Simulation summary

MgAg4Au4 (space group I4/mmm) | r2SCAN | mean Bader charge (Mg) 1.61 e | mean Bader charge (Ag) -0.02 e | mean Bader charge (Au) -0.38 e
Ca₃Mg₁₂Rh₄ (space group P6₃/mmc) | r2SCAN | mean Bader charge (Ca) 1.30 e | mean Bader charge (Mg) 1.22 e | mean Bader charge (Rh) -4.62 e
Mn2FeB2 (space group P4/mbm) | r2SCAN | mean Bader charge (Mn) 0.70 e | mean Bader charge (Fe) 0.18 e | mean Bader charge (B) -0.79 e
Cu₂K₂Se₄U (space group C2/m) | r²SCAN+rVV10 | mean Bader charge (K) 0.80 e | mean Bader charge (Cu) 0.35 e | mean Bader charge (U) 1.92 e | mean Bader charge (Se) -1.06 e
ScTi₅ (space group P6̄2m) | r2SCAN | mean Bader charge (Sc) 1.14 e
AgGd₂Hg (space group Fm3̄m) | r2SCAN | mean Bader charge (Gd) 1.42 e | mean Bader charge (Ag) -1.29 e | mean Bader charge (Hg) -1.56 e
Ni5CuZn4 (space group P4/mmm) | r2SCAN | mean Bader charge (Ni) -0.19 e | mean Bader charge (Cu) 0.00 e | mean Bader charge (Zn) 0.24 e
F₅HfLi (space group C2/c) | r2SCAN | mean Bader charge (Li) 0.92 e | mean Bader charge (Hf) 2.93 e | mean Bader charge (F) -0.77 e
Co₄Si₁₄Yb₅ (space group P2₁/c) | r2SCAN | mean Bader charge (Yb) 1.42 e | mean Bader charge (Co) -0.66 e | mean Bader charge (Si) -0.32 e
AsNiSr (space group I4₁md) | r2SCAN | mean Bader charge (Sr) 1.38 e | mean Bader charge (Ni) -0.29 e | mean Bader charge (As) -1.09 e
benitoite-type CaKO₉P₃ | r2SCAN | mean Bader charge (K) 0.90 e | mean Bader charge (Ca) 1.68 e | mean Bader charge (P) 3.88 e | mean Bader charge (O) -1.58 e
Al₃Hf₂Rh (space group P6₃/mmc) | r2SCAN | mean Bader charge (Hf) 1.15 e | mean Bader charge (Rh) -3.61 e | mean Bader charge (Al) 0.44 e
FrGdHgSe₃ (space group Cmcm) | r²SCAN+rVV10 | mean Bader charge (Fr) 0.82 e | mean Bader charge (Gd) 1.87 e | mean Bader charge (Hg) 0.24 e | mean Bader charge (Se) -0.98 e
Co2PdPt8 (space group C2/m) | r2SCAN | mean Bader charge (Co) 0.72 e | mean Bader charge (Pd) 0.14 e | mean Bader charge (Pt) -0.20 e
Pd₂TiV₅ (space group P4̄m2) | r2SCAN | mean Bader charge (Ti) 1.11 e | mean Bader charge (V) 0.54 e | mean Bader charge (Pd) -1.92 e
Sr2SeS (space group P4/mmm) | r²SCAN+rVV10 | mean Bader charge (Sr) 1.51 e | mean Bader charge (Se) -1.49 e | mean Bader charge (S) -1.53 e